DFT results

When conduction electrons in ordered Mg0.5Zn0.5SiAs2 [I-4, No. 82] is calculated with r2SCAN + spin-orbit coupling, the 300 K Seebeck coefficient when doped to 1e+18 carriers per cubic centimeter is -403 uV/K, the 300 K Seebeck coefficient when doped to 1e+19 carriers per cubic centimeter is -222 uV/K, the 300 K Seebeck coefficient when doped to 1e+20 carriers per cubic centimeter is -113 uV/K and the 300 K Seebeck coefficient when doped to 1e+21 carriers per cubic centimeter is -40 uV/K.

When HfThBa2O6 [I4/m, No. 87] is calculated with r2SCAN, the electron DOS effective mass is 1.9 m_0, the CB effective density of states at room temperature is 6.6e+19 per cm³, the energy separation to the next conduction band is 0.00 eV, the hole effective mass mh* is 1.2 m_0, the DOS effective mass m*_DOS (holes) is 9.3 m_0 and the effective density of states in the valence band at room temperature is 7.2e+20 per cm³.